DFT results

crystal & space group & case & lab value & theory & remark & result \\
\hline
(110)-oriented tetragonal Ba$_2$RhO$_4$ surface & I4/mmm & terminated by a half-occupied layer of O over Ba$_2$RhO$_2$ & - & DFT (r2SCAN) & - & mean tensile surface stress (τ$_{11}$ + τ$_{22}$)/2 0.4 N/m \\
hexagonal NaBaBi & P-62m & free holes & - & r2SCAN + spin-orbit coupling & The undoped crystal's own electrons and holes change the coefficient by 10 μV/K or more up to 10¹⁸ per cm³ at 600 K and up to 10¹⁹ at 900 K, and the second set's often at heavier doping and lower temperature too. Those values, of which some even have their sign reversed, hang on the gap, and on giving electrons and holes the same relaxation time. r2SCAN usually makes a gap too narrow. HSE06 gives these bands a gap of 0.47 eV & S (300 K, doping 1e+18 cm⁻³) 357 μV/K; S (300 K, doping 1e+19 cm⁻³) 184 μV/K; S (300 K, doping 1e+20 cm⁻³) 82 μV/K; S (300 K, doping 1e+21 cm⁻³) 33 μV/K \\
tetragonal FrNa$_2$F$_3$ & I4/mmm & - & - & DFT (r2SCAN) & - & valence-band separation E$_{v1}$ − E$_{v2}$ 0.00 eV \\
Ba4Pd4Li3AuZn4 & R3m & - & - & DFT (PBEsol) & - & DOS within ~0.4 eV of E$_F$ 0.498 states/eV per atom; modulus of rigidity (Hill average) 16.57 GPa; Young's modulus (Voigt–Reuss–Hill average) 44.15 GPa; elastic stiffness coefficient c$_{11}$ 83.35 GPa; elastic stiffness coefficient c$_{12}$ 43.93 GPa; elastic stiffness coefficient c$_{13}$ 23.49 GPa \\
cubic BaSr$_3$Te$_4$ & Pm-3m & - & - & r2SCAN+rVV10 & - & electron band mass 0.37 mₑ \\
BaPdGa3 & I4mm & - & - & DFT (r2SCAN) & - & R at λ = 450 nm 52 %; R at λ = 550 nm 65 %; R at λ = 633 nm 70 %; R at λ = 650 nm 72 % \\
cubic TlI & - & - & TlI (Cmcm): band gap 2.79 eV & SCAN & - & calculated E$_g$ 1.9 eV \\
tetragonal Mn$_7$SiO$_{12}$ & I4$_1$/acd & - & - & r2SCAN+U & - & heat capacity per unit mass at constant volume and 298 K 0.612 J g⁻¹ K⁻¹ \\
PbO-type FeTe & - & - & ordered moment 2 μB (for Fe, approximate, slightly off-stoichiometric) & r2SCAN+rVV10 & - & spin magnetic moment of Fe 3.06 Bohr magnetons \\
F-43m VFeSb(110) on Ia-3d Y3Al5O12(110) & - & - & - & r2SCAN+rVV10 & - & W$_{sep}$ 1.96 J/m^2; shortest nearest-neighbour distance across the interface 1.86 Å; interface dipole barrier 0.924 eV \\
α-MgAgSb & - & Cr replacing Mg ($\mathrm{Cr_{Mg}}$) & - & r2SCAN with HSE06 band edges & further charges may be stable & number of unpaired spins in charge state 0 4 \\
Ba6Au5Bi & Immm & - & - & DFT (r2SCAN) & - & interband imaginary permittivity ε″ at 3 eV 4.2; interband imaginary permittivity ε″ at 5 eV 4.8 \\
PrNi4B & P6/mmm & - & - & DFT (r2SCAN) & - & Fermi-level density of states 0.38 per eV per atom \\
rhombohedral B$_7$N$_6$As & R3m & - & - & DFT (r2SCAN) & - & mass per unit volume 3.788 g/cc; nearest-neighbor distance averaged over all atoms 1.597 Å; length of lattice vector a 2.560 Å; lattice parameter c 54.40 Å; average distance from the As site to its 4 nearest neighbors 2.461 Å \\
tetragonal Rb$_2$NaInBr$_6$ & I4/m & - & - & r2SCAN+rVV10 & - & bromine 4p band centre (filled states only, valence band top at zero) -1.04 eV \\
monoclinic Rb$_3$PuBr$_6$ & P2$_1$/c & - & - & r2SCAN+rVV10 & - & E$_{form}$ -2.0 eV atom⁻¹ \\
tetragonal Ta$_2$VW$_5$ & I4/mmm & - & - & DFT (r2SCAN) & - & σ$_{abs}$/V for a small spherical nanoparticle in water at λ = 400–700 nm 12 μm²/μm³; σ$_{abs}$/V for a small spherical nanoparticle in water at λ = 700–1350 nm 4.5 μm²/μm³ \\
rhombohedral MgAl$_2$S$_4$ & R-3m & H in an interstitial position ($\mathrm{H_{i}}$), in the growth that favours it most & - & r2SCAN+rVV10 with HSE06 band edges & - & defect formation energy E^f for a mid-gap Fermi level 1.35 eV \\
tetragonal AgCu$_2$Ga$_2$ & P4/mbm & Zn replacing Cu ($\mathrm{Zn_{Cu}}$), 1 in 12 & - & vdW-DF-cx & - & DOS within ~0.4 eV of E$_F$ 0.219 states/eV per atom \\
monoclinic AgBi$_3$Se$_5$ & C2/m & - & - & r2SCAN+rVV10 & - & mean Bader charge on silver atoms 0.39 e; mean Bader charge on bismuth atoms 1.12 e; mean Bader charge on selenium atoms -0.75 e \\
3R-InSe & - & -3% uniaxial strain along [1-100] & - & PBEsol+D3(BJ) & - & lowest zone-center optical phonon frequency (negative if imaginary) 36.55 cm^-1 \\
B3N2As & I-4m2 & +2.25% uniaxial strain along [110], other dimensions held & - & DFT (PBEsol) & - & energy relative to the unstrained structure 6.014 meV atom⁻¹; uniaxial stress (+ tensile, − compressive) 10.76 GPa \\
monoclinic Y$_5$ScN$_6$ & C2/m & N monovacancy ($\mathrm{V_{N}}$), site 8j at 0.24 0.34 0.75, in the growth that favours it most & - & r2SCAN with HSE06 band edges & further charges may be stable; Its formation energy is below zero at every Fermi level, so either the crystal takes up this defect in bulk, or a competing phase that would limit it isn't listed & E$_f$(q = +3, E$_F$ = E$_{VBM}$) -3.53 eV; E$_f$(q = +2, E$_F$ = E$_{VBM}$) -3.14 eV \\
I4/mmm Ca4Sb2O(001) on Fd-3m Si(100), fit 2 & - & - & - & r2SCAN+rVV10 & - & W$_{sep}$ 0.983 J/m^2; shortest nearest-neighbour distance across the interface 2.67 Å; interface dipole barrier -1.63 eV \\